* orthorhombic RaS (No. 63): HSE06+D3 total magnetic moment 0.00 μB per formula unit
* rhombohedral BeZn3S4 (No. 160): r2SCANh total magnetic moment per formula unit 0.00 μB
* orthorhombic BiLi5O (No. 63): r²SCAN total magnetization 0.00 μB per formula unit
* orthorhombic Cr2MgO5 (No. 63): TM (remark: another spin order may be lower) net moment per formula unit 4.0 μB
* orthorhombic CoCaOS (No. 63): PBE (remark: another spin order may be lower) total magnetization 2.79 μB per formula unit
* tetragonal In2Ca4N (No. 141): PBEsol magnetic moment 0.00 μB per formula unit
* Ti3CrN4 (R-3m): r²SCAN (remark: another spin order may be lower) total magnetic moment per formula unit 2.19 μB
* monoclinic ScS2 (No. 12): r2SCAN+rVV10 magnetic moment 0.00 μB/formula unit
* chalcopyrite AlAgS2: r2SCANh magnetic moment 0.00 μB per formula unit
* Ni7Ga (I4/mmm): r²SCAN (remark: another spin order may be lower) magnetic moment 3.93 μB/formula unit
* rhombohedral CaZrB2O6 (No. 148): HSE06 magnetic moment 0.00 μB/formula unit
* cubic InPb15Te16 (No. 229): revTPSS net magnetic moment 0.00 μB/formula unit
* orthorhombic NiMgO2 (No. 47): PBEsol magnetic moment per formula unit 0.00 μB
* CdSc2O4 (Pnma): HSEsol total magnetic moment 0.00 μB per formula unit
* ThZr3Se6 (C2/m): r2SCAN+rVV10 net moment per formula unit 0.00 μB
* SrAu3Al4 (P4/mmm): r²SCAN total magnetic moment per formula unit 0.00 μB
* tetragonal AuWTiHf (No. 129): r²SCAN magnetic moment per formula unit 0.00 μB
* cubic SnZrSrBaO6 (No. 216): r²SCAN net moment 0.00 μB/formula unit
* monoclinic Be3Ag4Li2Ge3S12 (No. 7): HSE06 total spin moment 0.00 μB per formula unit
* Ac2SnI2 (R-3m): r2SCAN+rVV10 magnetic moment 0.00 μB/formula unit
* ZnBe3Te4 (I-42m): r2SCAN+rVV10 magnetic moment per formula unit 0.00 μB
* orthorhombic TlTb (No. 63): r²SCAN (remark: 4f moments left out) net moment per formula unit 0.00 μB
* SrCa2MgNi (P4/mmm): r²SCAN magnetic moment 0.54 μB per formula unit
* orthorhombic NiTaCu2Te4 (No. 42): r2SCAN+rVV10 magnetic moment per formula unit 1.00 μB
* orthorhombic CuRb2As (No. 63): HSEsol total spin moment per formula unit 0.00 μB
* trigonal Os2ThP2 (No. 154): r²SCAN total spin moment per formula unit 0.00 μB
* monoclinic Zn11Ni9Al2O24H2 (No. 12): HSE06 (remark: the magnetic order is undecided) magnetic moment 6.00 μB per formula unit
* cubic Ga4GeS4 (No. 205): r²SCAN magnetic moment per formula unit 0.00 μB
* tetragonal Co2YLa2B2N3 (No. 139): r²SCAN magnetic moment per formula unit 0.00 μB
* monoclinic CuNiHf4Sb2 (No. 6): r²SCAN net moment per formula unit 0.00 μB
* trigonal ZnNiSb2 (No. 164): r²SCAN total spin moment 0.00 μB per formula unit
* L21 AlCo2Mn: r²SCAN net magnetic moment 4.12 μB per formula unit